Simulation summary

Q: What does r2SCAN give for α-Cu(NO3)2?
A: The shear modulus is 11.2 GPa, the Young's modulus is 27.5 GPa, the Poisson ratio is 0.23, the density is 2.64 g/cm³, the hydrostatic bulk modulus is 16.0 GPa and the universal anisotropy index is 2.6.

Q: What does r2SCAN give for tetragonal SrPd4SbAs2 [P4/mmm]?
A: The shear modulus is 28.5 GPa, the Young's modulus is 78.3 GPa, the Poisson ratio is 0.37, the density is 8.26 g/cm³, the hydrostatic bulk modulus is 104 GPa and the universal anisotropy index is 0.72.

Q: What does r2SCAN give for post-perovskite CaRhO3?
A: The shear modulus is 85 GPa and the Young's modulus is 219 GPa.

Task: estimate the r2SCAN result for CuAl [I41/amd].
Answer: shear modulus 27.6 GPa, Young's modulus 77.1 GPa, Poisson ratio 0.40, density 5.70 g/cm³, hydrostatic bulk modulus 127 GPa and universal anisotropy index 1.4
In experiments on CuAl (body-centred orthorhombic), the Young's modulus is 138 GPa. In experiments on CuAl (η, C2/m), the density is 5.31 g/cm³.

Q: What does r2SCAN give for Y5Si3 [P63/mcm]?
A: The shear modulus is 56.7 GPa, the Young's modulus is 136 GPa, the Poisson ratio is 0.20, the density is 4.43 g/cm³, the hydrostatic bulk modulus is 74.1 GPa and the universal anisotropy index is 0.11.
Experimentally, Y5Si3 (P63/mcm) has a density of 4.46 g/cm³ (Mn5Si3 type).

Q: What does r2SCAN give for AgGe2Si21O48 [P1]?
A: The shear modulus is 35 GPa and the Young's modulus is 81 GPa.

Task: estimate the PBEsol result for Co2CuSnGe [Pmma].
Answer: shear modulus 70 GPa and Young's modulus 185 GPa

Q: What does r2SCAN give for trigonal CsPd2Te3 [P-3m1]?
A: The shear modulus is 10 GPa and the Young's modulus is 25 GPa.

Q: What does r2SCAN give for tetragonal Zr2Cu [I4/mmm]?
A: The shear modulus is 48 GPa and the Young's modulus is 126 GPa.

Task: estimate the r2SCAN result for orthorhombic La2Pd5Pt5 [Pmmm].
Answer: shear modulus 63.2 GPa, Young's modulus 168 GPa, Poisson ratio 0.33, density 13.4 g/cm³, hydrostatic bulk modulus 168 GPa and universal anisotropy index 0.07

Task: estimate the r2SCAN result for monoclinic SrAu(SeO3)2 [C2/c].
Answer: shear modulus 15.6 GPa, Young's modulus 42.2 GPa, Poisson ratio 0.35, density 5.39 g/cm³, hydrostatic bulk modulus 40.7 GPa and universal anisotropy index 1.8

Q: What does r2SCAN+rVV10 give for rhombohedral Ta2VSe2S4 [R3m]?
A: The shear modulus is 28.7 GPa, the Young's modulus is 72.5 GPa, the Poisson ratio is 0.26, the density is 6.47 g/cm³, the hydrostatic bulk modulus is 37.7 GPa and the universal anisotropy index is 6.2.

Q: What does r2SCAN give for Au2GeP2 [C2/m]?
A: The shear modulus is 21.5 GPa, the Young's modulus is 59.8 GPa, the Poisson ratio is 0.39, the density is 9.05 g/cm³, the hydrostatic bulk modulus is 91.1 GPa and the universal anisotropy index is 7.2.

Q: What does r2SCAN give for tetragonal ordered Hf0.75Ti0.25Zn [P4/mmm]?
A: The shear modulus is 56.1 GPa, the Young's modulus is 146 GPa, the Poisson ratio is 0.30, the density is 10.3 g/cm³, the hydrostatic bulk modulus is 122 GPa and the universal anisotropy index is 2.1.

Q: What does r2SCAN give for orthorhombic CaLaSn2 [Amm2]?
A: The shear modulus is 29.4 GPa, the Young's modulus is 74.0 GPa, the Poisson ratio is 0.26, the density is 5.53 g/cm³, the hydrostatic bulk modulus is 51.2 GPa and the universal anisotropy index is 0.64.

Q: What does r2SCAN give for monoclinic Ta3Nb2W4 [C2/m]?
A: The shear modulus is 72.8 GPa, the Young's modulus is 198 GPa, the Poisson ratio is 0.36, the density is 16 g/cm³, the hydrostatic bulk modulus is 242 GPa and the universal anisotropy index is 0.25.